DFT results

Compound & Symmetry & Theory & Result \\
\hline
Pt$_2$ZrSe$_5$Te & Cm & HSE06+D3(BJ) & unit cell volume (Z = 2) 403.7 Å³; volume per atom 22.43 Å³ \\
AlGaIr$_2$Zr$_2$ & P-6m2 & r2SCAN meta-GGA & unit cell volume 102.5 Å³; number of formula units Z 1 \\
Zr4Ni4Sn3Sb & P-43m & r2SCAN meta-GGA & unit cell volume 228.2 Å³; number of atoms in the cell 12 \\
awaruite (FeNi$_3$) & - & DFT (PBEsol) & volume of the conventional unit cell 42.44 Å³; number of formula units Z 1 \\
ordered Hf$_{0.5}$Ti$_{0.5}$O$_2$ & I4$_1$md & PET-OMat-S+D3(BJ) (machine-learned potential) & cell volume 276.4 Å³; number of atoms in the cell 24 \\
Pa$_2$ThO$_6$ & P-3m1 & r2SCAN meta-GGA & volume of the unit cell (Z = 1) 125.3 Å³ \\
silicon disulfide (SiS$_2$) & P4$_2$/mnm & DFT (PBEsol) & conventional cell volume (Z = 2) 102.9 Å³ \\
AuLa$_2$LiO$_2$Se$_2$ & P-4m2 & MACE-MPA-0 (machine-learned potential) & volume of the unit cell 155.3 Å³; number of formula units Z 1; volume per atom 19.41 Å³ \\
LiLuF4 & I41/a & r2SCAN meta-GGA & unit cell volume 274.3 Å³; number of formula units Z 4; volume per atom 11.43 Å³ \\
CuSrSF & P4/nmm & r2SCAN+rVV10 & volume of the unit cell 132.0 Å³; number of formula units Z 2 \\
nickel hexacyanoplatinate (NiPt(CN)$_6$) & Fm-3m & r2SCAN meta-GGA & unit cell volume (Z = 4) 1126 Å³ \\
Pb5GeO8 & P-1 & rev-vdW-DF2 & unit cell volume (14 atoms) 228.9 Å³ \\